Computed values

1. orthorhombic Ge2MoN4 (space group Imma): r²SCAN magnetic moment 0.00 μB per formula unit